{"compound": "ordered Sc₀.₅Al₀.₅N", "space_group": "R3m", "system": "[0001] axis strained uniaxially by +3%", "method": "DFT (PBEsol)", "lowest ω_opt(Γ) (< 0 if imaginary) [cm-1]": 156.5, "isotropic average of the lattice thermal conductivity tensor at 300 K [W/m-K]": 74.21, "κ_lat ⊥ c at 300 K [W/m-K]": 88.78, "lattice thermal conductivity in the c direction at 300 K [W/m-K]": 45.07, "isotopically pure lattice thermal conductivity κ_pure at 300 K, averaged over x, y and z [W/m-K]": 74.26}
{"compound": "Pd₇Cd intermetallic", "space_group": "Fm-3m", "system": "[110] axis strained uniaxially by -1.2%", "method": "MACE-MPA-0 (machine-learned potential)", "lowest ω_opt(Γ) (< 0 if imaginary) [cm-1]": 85.93}
{"compound": "Pd₃MgCu₂ intermetallic", "space_group": "P-3m1", "method": "EAM (force field)", "remark": "doubtful: it relaxed to a cell whose proportions differ from the given one's by over 8%", "lowest ω_opt(Γ) (< 0 if imaginary) [cm-1]": 36.15}
{"compound": "strontium zinc indium silicide (SrZnInSi₂)", "space_group": "Imm2", "method": "PET-OMAD-S (machine-learned potential)", "lowest ω_opt(Γ) (< 0 if imaginary) [cm-1]": 66.02}
{"compound": "Zr₃Mn₂Pd intermetallic", "space_group": "P4/mmm", "method": "SevenNet-0 (machine-learned potential)", "lowest ω_opt(Γ) (< 0 if imaginary) [cm-1]": 66.66}
{"compound": "ScAgSSe", "space_group": "Cm", "system": "-1% biaxial strain in the (010) plane", "method": "DFT (r2SCAN)", "lowest ω_opt(Γ) (< 0 if imaginary) [cm-1]": 52.92}
{"compound": "ordered RbGaSi₀.₅Ge₀.₅", "space_group": "P-6m2", "system": "ε_biax = +3% in the (0001) plane, all other strains zero", "method": "DFT (PBEsol)", "lowest ω_opt(Γ) (< 0 if imaginary) [cm-1]": 41.03}
{"compound": "Ti3Mn", "space_group": "Immm", "method": "hybrid DFT (HSE06)", "lowest ω_opt(Γ) (< 0 if imaginary) [cm-1]": 84.49}
{"compound": "Ra2ZnSeO6", "space_group": "Fm-3m", "system": "on the lattice of Ra2ZnTeO6", "method": "HISS", "lowest ω_opt(Γ) (< 0 if imaginary) [cm-1]": -90.72}
{"compound": "Rh10SnPb", "space_group": "C2/m", "system": "+2% uniaxial strain along [100]", "method": "DFT (r2SCAN)", "lowest ω_opt(Γ) (< 0 if imaginary) [cm-1]": 76.89}
{"compound": "ordered BiAsS₀.₅Te₂.₅", "space_group": "R3m", "method": "r2SCAN+rVV10", "lowest ω_opt(Γ) (< 0 if imaginary) [cm-1]": 15.18}
{"compound": "potassium titanium ruthenium oxide (K₂TiRuO₆)", "space_group": "Amm2", "method": "DFT (PBEsol)", "lowest ω_opt(Γ) (< 0 if imaginary) [cm-1]": 76.45}